Within r2SCAN+rVV10, glassy Si3N2 (2.742 g/cc) (remark: a learned potential made the glass) is found to have a harmonic lattice specific heat C_V at 100 K of 0.204 kJ/(kg K), a harmonic lattice specific heat C_V at 150 K of 0.366 kJ/(kg K), a harmonic lattice specific heat C_V at 200 K of 0.504 kJ/(kg K), a harmonic lattice specific heat C_V at 250 K of 0.617 kJ/(kg K), a harmonic lattice specific heat C_V at 300 K of 0.707 kJ/(kg K) and a harmonic lattice specific heat C_V at 400 K of 0.835 kJ/(kg K).
the amorphous-SiO2/mostly crystalline HfO2 interface with a layer of actinium oxide was studied in DFT (r2SCAN) (remark: a learned potential made the glass), where its V_th shift equals -0.705 V, its increase in total thickness (Δd) equals 3.351 Å and its relative energy per cation (crystalline oxide = 0) equals -0.646 eV.